Calculated properties

| compound | space group | functional | remark | result |
|---|---|---|---|---|
| Ba4Mn4Sn3Ge | I4mm | DFT-PBEsol | not the ground state | volume of the conventional unit cell 668.6 Å³; number of formula units Z 2 |
| Ag2SrSnCl6 | R3 | PBE0 | - | volume of the conventional unit cell (hexagonal axes, 30 atoms) 852.2 Å³ |